Computed values

Calculations on LaMgCuGa2 (I-4m2) with DFT (r2SCAN) yield a spectral width of the indefinite-permittivity range of 0.00 eV and an average interband dielectric loss factor ε″ over the 800–2500 nm band of 25.
Calculations on B2Ca3Pd7 (R-3m) with DFT (r2SCAN) yield a spectral width of the indefinite-permittivity range of 0.00 eV and an average interband dielectric loss factor ε″ over the 800–2500 nm band of 41.
Calculations on BSTa2 (P63/mmc) with DFT (r2SCAN) yield a spectral width of the indefinite-permittivity range of 0.00 eV and an average interband dielectric loss factor ε″ over the 800–2500 nm band of 29.
With DFT (r2SCAN), we obtain for Sr2Ag3AuAl4 (P-4m2) a spectral width of the indefinite-permittivity range of 0.00 eV and an average interband dielectric loss factor ε″ over the 800–2500 nm band of 35.
Calculations on In3MgY4 (I4/mmm) with DFT (r2SCAN) yield a spectral width of the indefinite-permittivity range of 0.00 eV and an average interband dielectric loss factor ε″ over the 800–2500 nm band of 25.
Calculations on S8Sc4Y3 (C2/m) with DFT (r2SCAN) yield a spectral width of the indefinite-permittivity range of 0.00 eV and an average interband dielectric loss factor ε″ over the 800–2500 nm band of 5.2.
With r²SCAN+rVV10, we obtain for AuSn2Te (R-3m) a spectral width of the indefinite-permittivity range of 0.00 eV and an average interband dielectric loss factor ε″ over the 800–2500 nm band of 48.
Calculations on Sr4Mg3Ir2 (C2/m) with DFT (r2SCAN) yield a spectral width of the indefinite-permittivity range of 0.00 eV and an average interband dielectric loss factor ε″ over the 800–2500 nm band of 30.